DFT results

r2SCAN+rVV10 predicts that Sn<sub>2</sub>CuSb<sub>3</sub> (Cc, #9) has a N(E<sub>F</sub>) including spin-orbit coupling of 0.06 per eV per atom.

r2SCAN+rVV10 with HSE06 band edges gives a tin-on-silver antisite (Sn<sub>Ag</sub>) in SnAg<sub>2</sub>TeS<sub>2</sub> (Imm2, #44) (Δμ at the growth limit of lowest defect ΔH<sub>f</sub>) (remark: further charges may be stable) a formation energy with the Fermi level at midgap of 0.61 eV.

DFT (r2SCAN) predicts that lanthanum zinc pentaborate (P2<sub>1</sub>/c, #14) has an ion-clamped dielectric constant of 3.23, an ε<sub>0</sub> − ε<sub>∞</sub> of 6.40, a refractive index (RI) of 1.80, a birefringence magnitude of 0.045, a sub-gap reflectivity R of 0.081 and an electronic contribution to the polarizability of 16.2 Å³ per formula unit.

DFT (r2SCAN) gives B2 GaNi a F<sub>vib</sub> including zero-point energy at 50 K of 29 meV atom⁻¹, a F<sub>vib</sub> including zero-point energy at 100 K of 25 meV atom⁻¹, a F<sub>vib</sub> including zero-point energy at 200 K of 6 meV atom⁻¹, a F<sub>vib</sub> including zero-point energy at 298 K of -25 meV atom⁻¹, a F<sub>vib</sub> including zero-point energy at 600 K of -162 meV atom⁻¹ and a F<sub>vib</sub> including zero-point energy at 1000 K of -403 meV atom⁻¹.

DFT (LDA) predicts that Y2Pd4ZnSi3 (P-4m2) has a N(E) within ~0.4 eV of E<sub>F</sub> of 0.562 states/eV per atom.

hybrid DFT (HSE06) predicts that CsMnUS3 (Cmcm) has a calculated band gap in one spin channel of 3.50 eV.

r2SCAN+rVV10 gives GdO<sub>2</sub>H<sub>2</sub>Cl (Pnma, #62) an absolute value of eQV_zz/h at the chlorine nucleus of 8.92 MHz and a highest Cl NQR frequency of 4.65 MHz.

DFT (r2SCAN) gives Sn<sub>5</sub>La<sub>8</sub>As (I-4, #82) an elastic constant C<sub>16</sub> of -3.3 GPa.

DFT (r2SCAN) gives V10Si6P (P-31m) a magnetic moment of 0.06 Bohr magnetons per atom.

PET-MAD-S 1.6 (machine-learned potential) gives Be<sub>3</sub>Cd<sub>2</sub>S<sub>3</sub>Se<sub>2</sub> (R3m, #160) a minimum optical phonon frequency ω<sub>min</sub> at the Γ point (imaginary modes negative) of 30.42 cm⁻¹.

DFT (PBEsol) gives B6P2AsSb3 (P3m1) an elastic stiffness constant C<sub>44</sub> of 94.22 GPa, a Poisson's ratio ν<sub>H</sub> in the Hill approximation of 0.181, a Vickers hardness (empirical model) of 15.23 GPa, a polycrystalline longitudinal sound velocity of 7.034 km/s, a shear sound speed (polycrystalline) of 4.389 km/s and a θ<sub>D</sub> from the mean sound velocity of 584.0 K.

DFT (r2SCAN) predicts that TiGe (Pnma) has a volume of 15.9 Å^3/atom.